DFT-PBEsol predicts that Ta4ZnB [P4/mcc] (compare: mixture) has a volume in PBEsol of 14.80 Å³ per atom and a formation energy in PBEsol of -0.327 eV per atom.